First-principles data

r²SCAN+rVV10 shifted to the HSE06 gap run on Cl₈Ga₂KRb (R3̄) finished: direct absorption onset at α = 1 μm⁻¹ = 6.19 eV, calculated onset energy in excess of the band gap Eg = 0.04 eV, direct absorption onset at α = 10 μm⁻¹ = 6.62 eV, direct absorption coefficient at 589 nm = 0.00 per μm, theoretical maximum power conversion efficiency of a 0.5 μm thick solar cell from direct absorption = 0.0 %
r²SCAN shifted to the HSE06 gap run on La₂O₇Th₂ (P4̄m2) finished: direct absorption onset at α = 1 μm⁻¹ = 4.51 eV, calculated onset energy in excess of the band gap Eg = 0.29 eV, direct absorption onset at α = 10 μm⁻¹ = 5.77 eV, direct absorption coefficient at 589 nm = 0.00 per μm, theoretical maximum power conversion efficiency of a 0.5 μm thick solar cell from direct absorption = 0.0 %
r²SCAN+rVV10 shifted to the HSE06 gap run on Cl₅Fr₂Sb (I4mm) finished: direct absorption onset at α = 1 μm⁻¹ = 4.35 eV, calculated onset energy in excess of the band gap Eg = 0.38 eV, direct absorption onset at α = 10 μm⁻¹ = 4.39 eV, direct absorption coefficient at 589 nm = 0.00 per μm, theoretical maximum power conversion efficiency of a 0.5 μm thick solar cell from direct absorption = 0.0 %
r²SCAN+rVV10 shifted to the HSE06 gap run on PrHI2 (R3m) (remark: 4f levels left out) finished: direct absorption onset at α = 1 μm⁻¹ = 3.92 eV, calculated onset energy in excess of the band gap Eg = 0.26 eV, direct absorption onset at α = 10 μm⁻¹ = 4.01 eV, direct absorption coefficient at 589 nm = 0.00 per μm, theoretical maximum power conversion efficiency of a 0.5 μm thick solar cell from direct absorption = 0.1 %
r²SCAN shifted to the HSE06 gap run on TlF3 (Pnma) finished: direct absorption onset at α = 1 μm⁻¹ = 3.39 eV, calculated onset energy in excess of the band gap Eg = 0.08 eV, direct absorption onset at α = 10 μm⁻¹ = 4.29 eV, direct absorption coefficient at 589 nm = 0.00 per μm, theoretical maximum power conversion efficiency of a 0.5 μm thick solar cell from direct absorption = 1.7 %
r²SCAN shifted to the HSE06 gap run on Na4Be2SnSi6O18·2H2O (C2/c) finished: direct absorption onset at α = 1 μm⁻¹ = 6.80 eV, calculated onset energy in excess of the band gap Eg = 0.65 eV, direct absorption onset at α = 10 μm⁻¹ = 7.72 eV, direct absorption coefficient at 589 nm = 0.00 per μm, theoretical maximum power conversion efficiency of a 0.5 μm thick solar cell from direct absorption = 0.0 %
r²SCAN shifted to the HSE06 gap + spin-orbit coupling run on Cl₈LaPb₂Rb (Pmmm) finished: direct absorption onset at α = 1 μm⁻¹ = 4.35 eV, calculated onset energy in excess of the band gap Eg = 0.47 eV, direct absorption onset at α = 10 μm⁻¹ = 4.52 eV, direct absorption coefficient at 589 nm = 0.00 per μm, theoretical maximum power conversion efficiency of a 0.5 μm thick solar cell from direct absorption = 0.0 %
r²SCAN shifted to the HSE06 gap run on CeMgPa2O8 (I-4m2) finished: direct absorption onset at α = 1 μm⁻¹ = 3.83 eV, calculated onset energy in excess of the band gap Eg = 0.16 eV, direct absorption onset at α = 10 μm⁻¹ = 3.97 eV, direct absorption coefficient at 589 nm = 0.00 per μm, theoretical maximum power conversion efficiency of a 0.5 μm thick solar cell from direct absorption = 0.2 %
r²SCAN+U shifted to the HSE06 gap run on Mg2CoV2O8 (Cmce) finished: direct absorption onset at α = 1 μm⁻¹ = 3.82 eV, calculated onset energy in excess of the band gap Eg = 0.14 eV, direct absorption onset at α = 10 μm⁻¹ = 4.19 eV, direct absorption coefficient at 589 nm = 0.00 per μm, theoretical maximum power conversion efficiency of a 0.5 μm thick solar cell from direct absorption = 0.2 %
r²SCAN+rVV10 shifted to the HSE06 gap run on Cs₂K₂O₄Ti (I4̄2m) finished: direct absorption onset at α = 1 μm⁻¹ = 5.06 eV, calculated onset energy in excess of the band gap Eg = 0.79 eV, direct absorption onset at α = 10 μm⁻¹ = 5.77 eV, direct absorption coefficient at 589 nm = 0.00 per μm, theoretical maximum power conversion efficiency of a 0.5 μm thick solar cell from direct absorption = 0.0 %
r²SCAN shifted to the HSE06 gap run on Na₂O₈P₂Sn (P3̄) finished: direct absorption onset at α = 1 μm⁻¹ = 6.49 eV, calculated onset energy in excess of the band gap Eg = 0.67 eV, direct absorption onset at α = 10 μm⁻¹ = 6.88 eV, direct absorption coefficient at 589 nm = 0.00 per μm, theoretical maximum power conversion efficiency of a 0.5 μm thick solar cell from direct absorption = 0.0 %
r²SCAN+rVV10 shifted to the HSE06 gap run on C₁₇H₈Fe₂O₅ (P1̄) finished: direct absorption onset at α = 1 μm⁻¹ = 2.94 eV, calculated onset energy in excess of the band gap Eg = 0.00 eV, direct absorption onset at α = 10 μm⁻¹ = 2.98 eV, direct absorption coefficient at 589 nm = 0.00 per μm, theoretical maximum power conversion efficiency of a 0.5 μm thick solar cell from direct absorption = 5.1 %
r²SCAN+U shifted to the HSE06 gap run on F₁₄K₅Ti₃ (P4/mnc) finished: direct absorption onset at α = 1 μm⁻¹ = 3.15 eV, calculated onset energy in excess of the band gap Eg = 0.00 eV, direct absorption onset at α = 10 μm⁻¹ = 3.16 eV, direct absorption coefficient at 589 nm = 0.00 per μm, theoretical maximum power conversion efficiency of a 0.5 μm thick solar cell from direct absorption = 1.2 %
r²SCAN shifted to the HSE06 gap run on strontium hexafluorozirconate (SrZrF₆) (Cmme) finished: direct absorption onset at α = 1 μm⁻¹ = 8.89 eV, calculated onset energy in excess of the band gap Eg = 0.17 eV, direct absorption onset at α = 10 μm⁻¹ = 9.07 eV, direct absorption coefficient at 589 nm = 0.00 per μm, theoretical maximum power conversion efficiency of a 0.5 μm thick solar cell from direct absorption = 0.0 %
r²SCAN shifted to the HSE06 gap run on KH2PO2 (C2/c) finished: direct absorption onset at α = 1 μm⁻¹ = 7.13 eV, calculated onset energy in excess of the band gap Eg = 0.40 eV, direct absorption onset at α = 10 μm⁻¹ = 7.56 eV, direct absorption coefficient at 589 nm = 0.00 per μm, theoretical maximum power conversion efficiency of a 0.5 μm thick solar cell from direct absorption = 0.0 %
r²SCAN+rVV10 shifted to the HSE06 gap run on C₂₂H₁₈F₄I₂N₂S₂ (P1̄) finished: direct absorption onset at α = 1 μm⁻¹ = 3.60 eV, calculated onset energy in excess of the band gap Eg = 0.08 eV, direct absorption onset at α = 10 μm⁻¹ = 4.34 eV, direct absorption coefficient at 589 nm = 0.00 per μm, theoretical maximum power conversion efficiency of a 0.5 μm thick solar cell from direct absorption = 0.9 %
r²SCAN+rVV10 shifted to the HSE06 gap run on C15H14F3N3O3 (P-1) finished: direct absorption onset at α = 1 μm⁻¹ = 3.79 eV, calculated onset energy in excess of the band gap Eg = 0.03 eV, direct absorption onset at α = 10 μm⁻¹ = 4.87 eV, direct absorption coefficient at 589 nm = 0.00 per μm, theoretical maximum power conversion efficiency of a 0.5 μm thick solar cell from direct absorption = 0.2 %
r²SCAN shifted to the HSE06 gap run on CsLiUF8 (I-4) finished: direct absorption onset at α = 1 μm⁻¹ = 4.57 eV, calculated onset energy in excess of the band gap Eg = 0.06 eV, direct absorption onset at α = 10 μm⁻¹ = 4.76 eV, direct absorption coefficient at 589 nm = 0.00 per μm, theoretical maximum power conversion efficiency of a 0.5 μm thick solar cell from direct absorption = 0.0 %
r²SCAN shifted to the HSE06 gap run on Al(SO4)F (C2/c) finished: direct absorption onset at α = 1 μm⁻¹ = 9.66 eV, calculated onset energy in excess of the band gap Eg = 1.24 eV, direct absorption onset at α = 10 μm⁻¹ = 10.28 eV, direct absorption coefficient at 589 nm = 0.00 per μm, theoretical maximum power conversion efficiency of a 0.5 μm thick solar cell from direct absorption = 0.0 %
r²SCAN shifted to the HSE06 gap run on F₂O₂TlV (P2₁/m) finished: direct absorption onset at α = 1 μm⁻¹ = 3.47 eV, calculated onset energy in excess of the band gap Eg = 0.65 eV, direct absorption onset at α = 10 μm⁻¹ = 3.55 eV, direct absorption coefficient at 589 nm = 0.00 per μm, theoretical maximum power conversion efficiency of a 0.5 μm thick solar cell from direct absorption = 1.1 %
r²SCAN+rVV10 shifted to the HSE06 gap run on C₄H₁₂Cl₄S₂Zr (Cc) finished: direct absorption onset at α = 1 μm⁻¹ = 4.36 eV, calculated onset energy in excess of the band gap Eg = 0.03 eV, direct absorption onset at α = 10 μm⁻¹ = 4.58 eV, direct absorption coefficient at 589 nm = 0.00 per μm, theoretical maximum power conversion efficiency of a 0.5 μm thick solar cell from direct absorption = 0.0 %
r²SCAN+rVV10 shifted to the HSE06 gap run on Li₂Rb₂SeTe (P4mm) finished: direct absorption onset at α = 1 μm⁻¹ = 3.24 eV, calculated onset energy in excess of the band gap Eg = 0.10 eV, direct absorption onset at α = 10 μm⁻¹ = 3.82 eV, direct absorption coefficient at 589 nm = 0.00 per μm, theoretical maximum power conversion efficiency of a 0.5 μm thick solar cell from direct absorption = 2.4 %
r²SCAN+rVV10 shifted to the HSE06 gap run on C₁₄H₁₂CoN₄ (C2/c) finished: direct absorption onset at α = 1 μm⁻¹ = 3.78 eV, calculated onset energy in excess of the band gap Eg = 0.02 eV, direct absorption onset at α = 10 μm⁻¹ = 4.30 eV, direct absorption coefficient at 589 nm = 0.00 per μm, theoretical maximum power conversion efficiency of a 0.5 μm thick solar cell from direct absorption = 0.3 %
r²SCAN+U shifted to the HSE06 gap run on Cr₅O₁₀P₂ (P1̄) finished: direct absorption onset at α = 1 μm⁻¹ = 3.74 eV, calculated onset energy in excess of the band gap Eg = 0.09 eV, direct absorption onset at α = 10 μm⁻¹ = 4.80 eV, direct absorption coefficient at 589 nm = 0.00 per μm, theoretical maximum power conversion efficiency of a 0.5 μm thick solar cell from direct absorption = 0.3 %